First-principles data

ZrVNiSi3 (Amm2, No. 38) by MACE-MPA-0 (machine-learned potential) -> formation energy -0.49 eV/atom
MgY2O4 (Imma, No. 74) by r2SCAN meta-GGA -> formation energy -3.47 eV/atom
Hf3Co3Ni3In2Ga (Imm2) by WC (remark: doubtful: it includes the strain energy of another functional's geometry) -> formation energy -0.38 eV/atom
MnSb2Se5 (P3, No. 143) by r2SCAN+rVV10 -> formation energy -0.40 eV/atom
Ti2RuSi (F-43m, No. 216) by r2SCAN meta-GGA -> formation energy -0.64 eV/atom
aluminium nitride (AlN) (P42/mnm, No. 136) by RPA@r2SCAN -> formation energy -1.58 eV/atom; vs experiment: AlN (hexagonal, P63mc): formation enthalpy -318 kJ/mol (298.15 K)
Cu15AuAl4 (P4/mmm, No. 123) by r2SCAN meta-GGA -> formation energy -0.16 eV/atom
NbPd (Pmma, No. 51) by DFT-LDA -> formation energy -0.30 eV/atom
Zr6AlGe (F4132) by r2SCAN meta-GGA -> formation energy -0.32 eV/atom
BaPtAs2 (Cmcm, No. 63) by r2SCAN+rVV10 -> formation energy -0.98 eV/atom
In3Al2As2Sb3 (Cm, No. 8) by DFT (PBEsol) -> formation energy -0.15 eV/atom
KBrI6 (R-3m) by r2SCAN meta-GGA (remark: doubtful: it relaxed to a cell whose proportions differ from the given one's by over 8%) -> formation energy -0.66 eV/atom